Computed values

We ran HLE17 on Rb$_4$KNaBi$_2$ (space group P$\bar{6}$m2) (remark: doubtful) and found that its hole conductivity effective mass (directional harmonic mean) is 1.547 m_0.
We ran r2SCAN+U+rVV10 on InSnVF$_6$ (space group P1) and found that its phonon cutoff frequency is 597 cm⁻¹, its zone-center wavenumber ν$_{LO}$ of the highest longitudinal mode is 597 cm⁻¹, its phonon band center is 229 cm⁻¹, its Θ$_D$ from the first moment of the phonon DOS is 439 K, its largest phonon band gap is 27 cm⁻¹ and its E$_{ZPE}$ is 42.6 meV/atom.
When Fe$_2$P$_2$O$_7$ (space group C2/m) (+0.5% [010] uniaxial strain) is calculated with PBEsol+DMFT, the maximum dynamically screened moment of a d shell in the paramagnetic state is 3.876 μB and the largest instantaneous d-shell magnetic moment is 3.893 μB.
We ran PBEsol on HfNbSi$_2$C$_4$ (space group P3m1) (biaxial ε$_∥$ = -0.75%, (0001) plane) (remark: without LO-TO splitting) and found that its highest-frequency Γ mode without LO–TO splitting is 807 cm⁻¹.
When CaGa (space group I4/mmm) is calculated with r²SCAN, the average Bader volume of Ca is 15.3 Å³ and the average Bader volume of Ga is 32.7 Å³.
We ran r2SCAN+rVV10 on SrRuO$_3$(100) (Pnma) grown on BeTe(110) (F$\bar{4}$3m) and found that its shortest interatomic distance across the interface is 1.46 angstrom and its interface dipole potential is 0.146 eV.
When CsCdInTe3 (space group C2/c) is calculated with HSE06 (remark: it relaxed far from the starting structure), the formation energy per atom is -0.8 eV/atom.
We ran r²SCAN on CdTa$_2$O$_6$ (space group Imm2) and found that its lowest zone-center optical phonon frequency (negative if imaginary) is 67.92 cm⁻¹.
When GaVO$_4$ (space group Cmcm) (+0.75% [100] uniaxial strain) is calculated with HSE06+BSE, the ground-state direct-exciton binding energy is 1.104 eV, the excitation energy of the lowest-lying bright excitonic state is 3.946 eV and the BSE refractive index at 589 nm is 2.153.
We ran r2SCAN+D4 on Ga$_2$CS (space group I$\bar{4}$2d) (biaxial ε$_∥$ = -2.4%, (100) plane) and found that its computed direct band gap is 1.853 eV.
We ran PBEsol on SrPtCuAl5 (space group #44) (remark: without LO-TO splitting) and found that its highest-frequency Γ mode without LO–TO splitting is 424 cm⁻¹.
When CaZr2Pd3 (space group P4/mmm) is calculated with r²SCAN, the magnitude of the Zr quadrupole coupling constant is 10.5 MHz and the max. NQR freq. (Zr) is 3.14 MHz.